{"formula": "SnRh₂Hf₂", "sg": "P4/mbm", "xc": "DFT (r2SCAN)", "mean Bader basin volume (Hf) [Å³]": 13.5, "mean Bader basin volume (Rh) [Å³]": 20.8, "mean Bader basin volume (Sn) [Å³]": 23.2}
{"formula": "InAg₈Ca₃", "sg": "R3m", "xc": "DFT (r2SCAN)", "mean Bader basin volume (Ca) [Å³]": 14.9, "mean Bader basin volume (Ag) [Å³]": 22.9, "mean Bader basin volume (In) [Å³]": 27.0}
{"formula": "V₂MnAg₂SrO₈", "sg": "C2/c", "xc": "r2SCAN+U", "mean Bader basin volume (Ag) [Å³]": 18.3, "mean Bader basin volume (Sr) [Å³]": 17.1, "mean Bader basin volume (Mn) [Å³]": 9.4, "mean Bader basin volume (V) [Å³]": 7.2, "mean Bader basin volume (O) [Å³]": 13.9}
{"formula": "MoVNb₆", "sg": "I4/mmm", "xc": "DFT (r2SCAN)", "mean Bader basin volume (Nb) [Å³]": 17.4, "mean Bader basin volume (V) [Å³]": 13.3, "mean Bader basin volume (Mo) [Å³]": 19.8}
{"formula": "CoGeS", "sg": "P21/c", "xc": "DFT (r2SCAN)", "mean Bader basin volume (Co) [Å³]": 10.8, "mean Bader basin volume (Ge) [Å³]": 15.2, "mean Bader basin volume (S) [Å³]": 16.9}
{"formula": "Ag3SF6", "sg": "Cmc21", "xc": "r2SCAN+rVV10", "mean Bader basin volume (Ag) [Å³]": 18.1, "mean Bader basin volume (S) [Å³]": 9.2, "mean Bader basin volume (F) [Å³]": 13.4}
{"formula": "CaBrCl", "sg": "P3m1", "xc": "r2SCAN+rVV10", "mean Bader basin volume (Ca) [Å³]": 13.5, "mean Bader basin volume (Br) [Å³]": 40.3, "mean Bader basin volume (Cl) [Å³]": 34.9}
{"formula": "C₁₆H₁₂ClFO₃S", "sg": "P1̄", "xc": "r2SCAN+rVV10", "mean Bader basin volume (C) [Å³]": 10.1, "mean Bader basin volume (H) [Å³]": 6.4, "mean Bader basin volume (O) [Å³]": 16.6, "mean Bader basin volume (S) [Å³]": 6.8, "mean Bader basin volume (Cl) [Å³]": 29.8, "mean Bader basin volume (F) [Å³]": 16.3}
{"formula": "MoVAs₂", "sg": "Pmc2₁", "xc": "DFT (r2SCAN)", "mean Bader basin volume (V) [Å³]": 10.5, "mean Bader basin volume (Mo) [Å³]": 14.9, "mean Bader basin volume (As) [Å³]": 19.2}
{"formula": "TiZnMg₃₀O₃₂", "sg": "P4/mmm", "xc": "r2SCAN+U", "mean Bader basin volume (Mg) [Å³]": 4.5, "mean Bader basin volume (Zn) [Å³]": 8.5, "mean Bader basin volume (Ti) [Å³]": 9.6, "mean Bader basin volume (O) [Å³]": 14.0}
{"formula": "Cu5Ga3", "sg": "Cmmm", "xc": "DFT (r2SCAN)", "mean Bader basin volume (Cu) [Å³]": 12.2, "mean Bader basin volume (Ga) [Å³]": 13.4}
{"formula": "InRbH₄", "sg": "I4₁/a", "xc": "DFT (r2SCAN)", "mean Bader basin volume (Rb) [Å³]": 29.7, "mean Bader basin volume (In) [Å³]": 25.4, "mean Bader basin volume (H) [Å³]": 14.1}